When CaMgScN$_2$ [No. 156] (spin-orbit: if heavy) is calculated with r2SCAN meta-GGA, the electrical resistivity due to phonon scattering at 300 K along the least resistive direction is 15.22 μΩ·cm, the resistivity anisotropy ρ$_{max}$/ρ$_{min}$ is 21.56, the phonon contribution to the resistivity at 77 K from Ziman's formula with the r2SCAN functional and any spin-orbit coupling (SOC) correction is 1.57 μΩ·cm, the temperature coefficient of the phonon-limited resistivity at 300 K (r2SCAN, with any spin-orbit correction) is 0.427 % per K, the Drude relaxation time at 300 K (r2SCAN, with any spin-orbit correction) is 31.9 fs and the ω$_p$ (r2SCAN + SOC correction, if any) is 2.62 eV.